- α-USrO₄: PBEsol+U volume of the unit cell (hexagonal axes) 243.8 Å³, number of atoms in the cell 18, volume per atom 13.54 Å³
- Li2NiP2O7 (Imma): PBE+U volume of the conventional unit cell 588.6 Å³, number of atoms in the cell 48, volume per atom 12.26 Å³
- NiN₂O₂F₄ (P1̄): r2SCAN+rVV10 volume of the conventional unit cell (Z = 1) 109.0 Å³, volume per atom 12.11 Å³
- Re₂Ca₂NaCsO₁₀ (P4/nmm): DFT-r2SCAN volume of the conventional unit cell (32 atoms) 572.8 Å³
- Ir₂BiTe₃ (P3̄m1): r2SCAN+rVV10 volume of the unit cell (12 atoms) 299.2 Å³
- WSb₂O₆ (P1̄): r2SCANh cell volume V 510.8 Å³, number of atoms in the cell 36
- MgO (P4₂/mnm): DFT (LDA) cell volume V 96.18 Å³, number of atoms in the cell 8
- La2TiAu4O2 (I4/mmm): DFT-r2SCAN cell volume 2331 Å³, number of formula units Z 14
- Fe₂CeB₆ (Immm): DFT-r2SCAN conventional cell volume (18 atoms) 163.3 Å³
- In₈Se₅S₃ (Cm): rev-vdW-DF2 unit cell volume (32 atoms) 924.7 Å³, volume per atom 28.90 Å³
- tetragonal HfO₂: AM05 unit cell volume 65.64 Å³, number of atoms in the cell 6
- FeCoCsTe₃ (Ama2): r2SCAN+rVV10 cell volume V 776.2 Å³, number of formula units Z 4
- GaZr₃O (Cmcm): DFT-r2SCAN volume of the conventional unit cell 339.0 Å³, number of atoms in the cell 20
- Ti6CoPb2 (P-62m): DFT-r2SCAN unit cell volume 163.3 Å³, number of formula units Z 1
- LuH₃O₃ (P6₃): DFT-PBEsol unit cell volume (Z = 2) 112.0 Å³
- Hf₁₅Sc₁₃Nd₂N₃₀ (C2/m): DFT-r2SCAN unit-cell volume (Z = 2) 1420 Å³
- SnSr₂Ba₂GeS₈ (Pm): DFT-HSE06 volume of the unit cell 390.2 Å³, number of formula units Z 1
- ZnHf₃N (Pm3̄m): DFT-r2SCAN unit-cell volume 83.40 Å³, number of formula units Z 1
- InAgTe₂ (R3̄m): DFT-PBEsol unit cell volume (hexagonal axes, 12 atoms) 312.6 Å³
- Mn₄RbAsSe₃ (Amm2): r2SCAN+rVV10 unit-cell volume 492.3 Å³, number of atoms in the cell 18
- Lu₄Se₃O₄ (Amm2): OFR2 volume of the unit cell 366.9 Å³, number of atoms in the cell 22
- CrAlZnO₄ (P4̄m2): r2SCAN+U unit cell volume 276.1 Å³, number of atoms in the cell 28, volume per atom 9.860 Å³
- Co₂K₅F₁₂ (P1): r2SCAN+U unit-cell volume 299.8 Å³, number of formula units Z 1, volume per atom 15.78 Å³
- RhCuF₆ (R3̄): DFT-r2SCAN cell volume (hexagonal axes) 274.8 Å³, number of atoms in the cell 24